Simulation summary

crystal, symmetry, theory, permittivity at 633 nm (ε1), permittivity at 633 nm (ε2)
Sc2MgPd5 intermetallic, Pbam, r2SCAN, 5.4, 30
HfBe2, P6/mmm, r2SCAN, -7.4, 13
LaScNi2As2 (lanthanum scandium nickel arsenide), P-3m1, r2SCAN, 9.0, 17
Ag3Sc3TiTe8 (silver scandium titanium telluride), R-3m, r2SCAN+rVV10, 11, 7.5
Hf3TiAl8 intermetallic, R3m, r2SCAN, 5.6, 32
YCuGa3, I-4m2, r2SCAN, 0.62, 22
Rh2WIn, P4/mmm, r2SCAN, -3.5, 26
SrMgAg2 intermetallic, P6_3/mmc, r2SCAN, -10, 5.4
PdBiSb (palladium bismuth antimonide), P2_13, r2SCAN, -9.5, 32
ScTi2AuN, P4/mmm, r2SCAN, 3.2, 19
Fe3Co intermetallic, Cmmm, r2SCAN, -1.1, 20
LaMg3Pd2 intermetallic, P6/mmm, r2SCAN, -8.9, 9.1
Pt4Cu3Ge (platinum copper germanide), I4/mmm, r2SCAN, -1.8, 22
La2MgNi3Sb4 (lanthanum magnesium nickel antimonide), P-4m2, r2SCAN, 4.0, 19
CaPtZnSi2 (calcium platinum zinc silicide), I-4m2, r2SCAN, 4.4, 9.9
GdPt2Si2 (gadolinium platinum silicide), P4/nmm, r2SCAN, -1.8, 13
Sr2CuSn3 intermetallic, Fmmm, r2SCAN, 5.7, 24
La4Au intermetallic, I4/m, r2SCAN, -12, 23
LaPd4Zn6, P-6m2, r2SCAN, -18, 9.7
CaPdAl9 intermetallic, P6_3/mmc, r2SCAN, -15, 35
CaCu5-type NdIr5, -, r2SCAN, -15, 22
Ba2Ge2Si, C2/m, r2SCAN, 4.2, 12
Pt4CuSn intermetallic, C2/m, r2SCAN, -8.6, 17
Ag6AuSb (silver gold antimonide), P-1, r2SCAN, -15, 19
La3Mg4Ni4 intermetallic, Immm, r2SCAN, -7.2, 20
Y2Ir12Si7 (yttrium iridium silicide), P-3, r2SCAN, 4.1, 24
Ba5Au6 intermetallic, Cmmm, r2SCAN, -3.4, 8.3
ScMgNi, Cmcm, r2SCAN, -8.8, 19
MgPd2Ag2 intermetallic, C2/m, r2SCAN, -6.2, 10
Mn2Te3 (manganese telluride), P6_3/mcm, r2SCAN, -1.0, 8.7
V7Ru6B8 (vanadium ruthenium boride), P6/m, r2SCAN, 6.9, 35
Y2MgIn2 intermetallic, P4/mbm, r2SCAN, -3.2, 13